1. BaSrTi2N4 (P4mm), at 600 K: r²SCAN lattice thermal conductivity (a) 4.4 W/(m K), lattice thermal conductivity (b) 4.4 W/(m K), lattice thermal conductivity (c) 2.6 W/(m K)
2. GeAsSe (#12), at 600 K: r2SCAN+rVV10 lattice thermal conductivity 3.4 W/(m K), isotopically pure lattice thermal conductivity 3.4 W/(m K), lattice thermal conductivity in 100 nm grains 2.7 W/(m K), lattice thermal diffusivity 2.0 mm²/s, isochoric heat capacity 1.64 MJ/(m³ K), heat capacity weighted anharmonic linewidth percent of frequency 1.9
3. GaCoMgO$_{4}$ (#91), at 300 K: r2SCAN+U lattice thermal conductivity 53 W/(m K), isotopically pure lattice thermal conductivity 54 W/(m K), lattice thermal conductivity in 100 nm grains 19 W/(m K), lattice thermal diffusivity 18 mm²/s, isochoric heat capacity 2.99 MJ/(m³ K), heat capacity weighted anharmonic linewidth percent of frequency 0.41
4. BaMn$_{2}$O$_{9}$P$_{2}$ (#5), at 600 K: r2SCAN+U lattice thermal conductivity 1.5 W/(m K), isotopically pure lattice thermal conductivity 1.5 W/(m K), lattice thermal conductivity in 100 nm grains 1.4 W/(m K), lattice thermal diffusivity 0.54 mm²/s, isochoric heat capacity 2.73 MJ/(m³ K), heat capacity weighted anharmonic linewidth percent of frequency 5.0
5. Al(SO₄)F (C2/c, No. 15), at 300 K: r²SCAN lattice thermal conductivity 7.8 W/(m K), isotopically pure lattice thermal conductivity 7.8 W/(m K), lattice thermal conductivity in 100 nm grains 6.3 W/(m K), lattice thermal diffusivity 3.3 mm²/s, isochoric heat capacity 2.36 MJ/(m³ K), heat capacity weighted anharmonic linewidth percent of frequency 1.6
6. Al$_{2}$Ca$_{3}$As$_{4}$ (#58), at 300 K: r²SCAN lattice thermal conductivity (a) 2.6 W/(m K), lattice thermal conductivity (b) 2.8 W/(m K), lattice thermal conductivity (c) 7.2 W/(m K)
7. SnMnMgO$_{4}$ (#74), at 600 K: r2SCAN+U lattice thermal conductivity 7.9 W/(m K), isotopically pure lattice thermal conductivity 7.9 W/(m K), lattice thermal conductivity in 100 nm grains 4.8 W/(m K), lattice thermal diffusivity 2.5 mm²/s, isochoric heat capacity 3.18 MJ/(m³ K), heat capacity weighted anharmonic linewidth percent of frequency 3.1
8. natrotantite (Ta$_{4}$Na$_{2}$O$_{11}$), at 300 K: r²SCAN lattice thermal conductivity 1.8 W/(m K), isotopically pure lattice thermal conductivity 1.8 W/(m K), lattice thermal conductivity in 100 nm grains 1.6 W/(m K), lattice thermal diffusivity 0.67 mm²/s, isochoric heat capacity 2.64 MJ/(m³ K), heat capacity weighted anharmonic linewidth percent of frequency 6.1
9. PtCoCuS$_{4}$ (#74), at 600 K: r²SCAN lattice thermal conductivity 9.2 W/(m K), isotopically pure lattice thermal conductivity 9.2 W/(m K), lattice thermal conductivity in 100 nm grains 5.0 W/(m K), lattice thermal diffusivity 3.8 mm²/s, isochoric heat capacity 2.44 MJ/(m³ K), heat capacity weighted anharmonic linewidth percent of frequency 1.6
10. polar orthorhombic zirconium oxide, at 600 K: r²SCAN lattice thermal conductivity (a) 4.4 W/(m K), lattice thermal conductivity (b) 4.1 W/(m K), lattice thermal conductivity (c) 5.0 W/(m K)
11. MnMgTeO$_{6}$ (#149), at 600 K: r2SCAN+U lattice thermal conductivity 6.0 W/(m K), isotopically pure lattice thermal conductivity 6.1 W/(m K), lattice thermal conductivity in 100 nm grains 4.7 W/(m K), lattice thermal diffusivity 1.7 mm²/s, isochoric heat capacity 3.48 MJ/(m³ K), heat capacity weighted anharmonic linewidth percent of frequency 2.3
12. ZnBe2S3 (Fdd2), at 300 K: r²SCAN lattice thermal conductivity 20 W/(m K), isotopically pure lattice thermal conductivity 20 W/(m K), lattice thermal conductivity in 100 nm grains 5.8 W/(m K), lattice thermal diffusivity 9.6 mm²/s, isochoric heat capacity 2.05 MJ/(m³ K), heat capacity weighted anharmonic linewidth percent of frequency 0.58